Computed values

- Ta2Si2CN4 [P-3m1]: r2SCAN+rVV10 minimum ħω_p over polarizations 0.27 eV, solar absorptance α_s (flat surface) 52 %, −ε_1/ε_2 at 633 nm 0.00, R at 633 nm 24 %
- Na2CaSiO4 [No. 82]: r²SCAN net spin moment 0.00 Bohr magnetons per atom
- NaSnP [No. 186], (11-20) facet, 9.8 Å film: r²SCAN mean nearest-neighbour (NN) spacing 2.664 Å, extent of the slab's atomic coordinates along the surface normal 8.007 Å, minimum nearest-neighbour distance 2.465 Å
- Ba in 8 nm of Al5Ga17In14N36: VASP (HSE06 on PBE+U geometries) defect energy level relative to the valence band maximum 1.126 eV, electron capture barrier 0.126 eV, log₁₀ of the SRH-limited carrier lifetime -8.39 s, base-10 logarithm of the internal quantum efficiency at 10 A·cm⁻² -0.384 %
- Ge3C [No. 186]: GFN1-xTB (tight binding) Voigt–Reuss–Hill shear modulus 33.32 GPa, VRH Young's modulus 89.32 GPa, C11 125.1 GPa, C12 81.18 GPa, C13 58.31 GPa, C33 201.3 GPa
- Na2Pd(CN)4 [I41/a]: HSE calculated energy band gap 5.98 eV
- GdIrH2 [No. 194], element: H: a learned potential, harmonic, on a structure that the potential relaxed and DFT didn't wavenumber of the lowest-lying q = 0 optical phonon computed with an ML potential (negative for an unstable mode) 56 1/cm, MLIP highest zone-center phonon frequency without the non-analytical correction 2012 1/cm, minimum phonon frequency over cell-doubling q-points with a machine-learned interatomic potential (negative values denote imaginary frequencies) 31 1/cm, frequency of the most unstable phonon mode with a machine-learned interatomic potential (negative, or 0 if all modes are stable) 0 1/cm, maximum phonon frequency (machine-learning potential) 2013 1/cm, mean phonon frequency ⟨ω⟩ (MLIP) 696 1/cm
- YPd2Be3 [No. 166]: GGA-PBEsol heat of formation -0.23 eV atom⁻¹
- Cs4NiAu3O [No. 8]: GGA-PBE calculated energy band gap 0.00 eV
- Zn2GeSiAs4 [No. 5]: r2SCAN+rVV10 E_hull (compound itself excluded from the hull) 1 meV/atom
- HfSn2O6 [No. 58], gap: HSE06, wavelength: 589, thickness: 500: HSE06 (with PBE's spin-orbit coupling added) calculated direct–fundamental bandgap difference ΔE_g with spin-orbit coupling (SOC) 0.00 eV
- CsCuWSe4 [No. 28]: r2SCAN+rVV10 volume 33.7 A^3/atom
- ZrTiSe2Te2 [No. 6], ultrathin sheet, 2 layers: PBE+D3(BJ) cleavage energy E_cl 0.55 J m⁻²
- Ta3W4Ag [No. 6]: GGA-PBE shortest W–X distance (X in the first shell) 2.703 Å, distance from W to its farthest first-shell neighbor 3.317 Å
- LiRaCl3 [No. 167]: r²SCAN calculated energy band gap 5.59 eV
- KVMoO6 [P21]: GGA-PBEsol volume 13.8 A^3/atom
- TiSiO4 [Cmmm]: rigid-ion Morse (force field) bulk modulus B 268 GPa
- RbPt3B [P6/mmm]: r²SCAN ρ 13.77 g/cc, E_hull (compound itself excluded from the hull) 96 meV/atom, atomisation energy per atom 5.02 eV atom⁻¹, D(E_F) 0.25 per eV per atom
- TlCoCl3 [No. 194]: r2SCAN+U+rVV10 volume 23.8 A^3/atom
- Ti3WRe [No. 160]: r²SCAN max. atomic moment 0.16 μ_B, net magnetization 0.05 T, absolute value of the spin polarization at E_F 16 %, E(lowest non-FM order) − E(FM) 1 meV per magnetic atom
- HgNO3 [No. 12]: r2SCAN+rVV10 ρ 5.75 g/cc, atomisation energy per atom 3.19 eV atom⁻¹
- AlTaO4 [C2/m], (100) surface, 17.4 Å film: HSE06@PBE calculated smallest valence-to-conduction band gap at the same k-point 5.830 eV
- wurtzite-derived Zn3WN4: r²SCAN maximum eigenvalue of the hole effective-mass tensor 1.76 m_e, energy separation between the highest and second-highest valence bands at the VBM k-point 0.52 eV, minimum CB to CB+1 separation ΔE_min around the CBM 0.00 eV, minimum VB1–VB2 splitting over states near the VBM 0.42 eV
- Hg2InTaO6 [No. 148]: r²SCAN calculated minimum direct band gap 1.55 eV
- In2AlSbAs2 [I-4m2]: HSE calculated energy band gap 0.78 eV
- LaB2N3 [No. 36]: r²SCAN static dielectric constant ε_0 16.2
- ordered In0.25Al0.75P [No. 160]: B3LYP calculated smallest valence-to-conduction band gap at the same k-point 3.293 eV
- RbScS2 [No. 166]: r²SCAN (remark: without LO-TO splitting) highest phonon wavenumber at q = 0 (without LO–TO splitting) 331 1/cm
- Sr2ZnSiC6 [No. 187]: r²SCAN ρ 3.79 g/cc, E_hull (compound itself excluded from the hull) -40 meV/atom, atomisation energy per atom 5.79 eV atom⁻¹, D(E_F) 0.31 per eV per atom
- antifluorite Rb2Se [No. 225], -2.25% biaxial strain in the (001) plane: r²SCAN (remark: doubtful) hole effective mass (harmonic mean over directions) 2.451 m_e
- MgNiCuIn [No. 216]: r²SCAN calculated energy band gap 0.00 eV
- purple plague (AuAl2) [Fm-3m], at 2.5 GPa: GGA-PBEsol density of states N(E) averaged over approximately E_F ± 0.2 eV 0.300 states/eV per atom, average v_F 10.90 10⁵ m/s, unscreened plasma energy averaged over polarisation directions 7.648 eV, bulk resistivity × MFP, directional mean 10.02 10⁻¹⁶ Ω m²